Computed values

rhombohedral Fe7V6 (R-3m)
functional: DFT (PBEsol)
remark: doubtful
volume of the unit cell (hexagonal axes, Z = 3): 446.8 Å³
volume per atom: 11.46 Å³